| compound | space group | case | method | mean hole mass by G0W0 [mₑ] |
|---|---|---|---|---|
| MgAs₂O₄ | P4₂/mbc | start: r²SCAN, carriers: holes | G0W0 from r2SCAN, with spin-orbit coupling where it matters, averaged at 300 K, over all directions | 1.86 |